Computed values

1. tetragonal TiNbRhIr (space group I-4m2, No. 119): DFT-r2SCAN CIE 1976 lightness 81, colour parameter a* -2, b* coordinate in CIELAB colour space -1, CIE 1976 a,b chroma 2
2. triclinic Zn2Ga5Al4 (space group P-1, No. 2): DFT-r2SCAN CIE 1976 lightness 97, colour parameter a* 0.00, b* coordinate in CIELAB colour space 0.00, CIE 1976 a,b chroma 0.00
3. monoclinic La5B2N6 (space group C2/m, No. 12): DFT-r2SCAN CIE 1976 lightness 55, colour parameter a* -1, b* coordinate in CIELAB colour space -3, CIE 1976 a,b chroma 3
4. monoclinic Y2ScHfAs4 (space group P2/m, No. 10): DFT-r2SCAN CIE 1976 lightness 68, colour parameter a* -2, b* coordinate in CIELAB colour space -3, CIE 1976 a,b chroma 4